{"formula": "Zn2Pd4Y3", "sg": "C2/m", "xc": "r2SCAN meta-GGA", "λ at the reflectance dip [nm]": 400, "R at the reflectance dip [%]": 43}
{"formula": "sodalite-type Al6Ca4O13", "case": "p-type conduction", "xc": "r²SCAN with spin–orbit coupling", "remark": "The holes are so heavy that they may hop rather than move in bands, which the calculation assumes", "300 K Seebeck coefficient when doped to 1e+18 carriers per cubic centimeter [uV/K]": 828, "300 K Seebeck coefficient when doped to 1e+19 carriers per cubic centimeter [uV/K]": 630, "300 K Seebeck coefficient when doped to 1e+20 carriers per cubic centimeter [uV/K]": 431, "300 K Seebeck coefficient when doped to 1e+21 carriers per cubic centimeter [uV/K]": 230}